Task: estimate the r²SCAN result for Ti3Nb3Ir2 in R32, No. 155 (remark: metallic, and in good metals electrons carry most of the heat).
Answer: electronic contribution to the thermal conductivity at 300 K (Wiedemann–Franz law) 22 W m-1 K-1, K/μ 2.51, longitudinal wave speed cL 5.57 km/s, S-wave velocity VS 2.84 km/s, mean sound velocity vm 3.18 km/s, TD 374 K and κph,min 0.98 W m-1 K-1

Q: What does r²SCAN give for IrGaAl2 in Cmcm, No. 63 (remark: metallic, and in good metals electrons carry most of the heat)?
A: The electronic contribution to the thermal conductivity at 300 K (Wiedemann–Franz law) is 22 W m-1 K-1, the K/μ is 3.55, the longitudinal wave speed cL is 4.70 km/s, the S-wave velocity VS is 2.13 km/s, the mean sound velocity vm is 2.40 km/s, the TD is 283 K and the κph,min is 0.78 W m-1 K-1.

Task: estimate the r²SCAN+rVV10 result for InBi (indium bismuthide) in P4/nmm, No. 129 (at 300 K) (remark: metallic, and in good metals electrons carry most of the heat; the lattice part leaves out scattering by electrons, so may be too high).
Answer: electronic thermal conductivity at 300 K from the Wiedemann–Franz law (r2SCAN) 15 W m-1 K-1, phononic part of the thermal conductivity for heat flow along the crystallographic a axis 1.8 W m-1 K-1, lattice thermal conductivity along [010] 1.8 W m-1 K-1 and lattice thermal conductivity κl in the c direction 1.0 W m-1 K-1
In the lab, InBi (P4/nmm) shows a thermal conductivity of 1.1 W/(m K).

Q: What does r²SCAN give for La2Ni2GeSi in P-6m2, No. 187 (remark: metallic, and in good metals electrons carry most of the heat)?
A: The Wiedemann–Franz estimate of the electron thermal conductivity in PBEsol at 300 K is 13 W m-1 K-1, the K/μ is 3.09, the longitudinal wave speed cL is 4.53 km/s, the S-wave velocity VS is 2.15 km/s, the mean sound velocity vm is 2.42 km/s, the TD is 261 K and the κph,min is 0.65 W m-1 K-1.

Q: What does r²SCAN give for LaB2C2 in P4/mbm (remark: metallic, and in good metals electrons carry most of the heat)?
A: The electronic contribution to the thermal conductivity at 300 K (Wiedemann–Franz law) is 51 W m-1 K-1, the K/μ is 1.41, the longitudinal wave speed cL is 7.91 km/s, the S-wave velocity VS is 4.77 km/s, the mean sound velocity vm is 5.28 km/s, the TD is 694 K and the κph,min is 1.9 W m-1 K-1.

Task: estimate the r²SCAN result for Mo4ZnAlC2 in P-6m2, No. 187 (remark: metallic, and in good metals electrons carry most of the heat).
Answer: electronic contribution to the thermal conductivity at 300 K (Wiedemann–Franz law) 39 W m-1 K-1, K/μ 1.68, longitudinal wave speed cL 6.77 km/s, S-wave velocity VS 3.90 km/s, mean sound velocity vm 4.33 km/s, TD 545 K and κph,min 1.4 W m-1 K-1

Q: What does r²SCAN+rVV10 give for Sc5SbTe5 in C2/m, No. 12 (remark: metallic, and in good metals electrons carry most of the heat)?
A: The electronic thermal conductivity at 300 K from the Wiedemann–Franz law (r2SCAN) is 20 W m-1 K-1, the K/μ is 1.53, the longitudinal wave speed cL is 4.44 km/s, the S-wave velocity VS is 2.63 km/s, the mean sound velocity vm is 2.91 km/s, the TD is 289 K and the κph,min is 0.60 W m-1 K-1.

Q: What does r²SCAN give for CaC2-type lutetium dicarbide (remark: metallic, and in good metals electrons carry most of the heat)?
A: The electronic contribution to the thermal conductivity at 300 K (Wiedemann–Franz law) is 53 W m-1 K-1, the K/μ is 2.57, the longitudinal wave speed cL is 4.81 km/s, the S-wave velocity VS is 2.44 km/s, the mean sound velocity vm is 2.73 km/s, the TD is 349 K and the κph,min is 0.99 W m-1 K-1.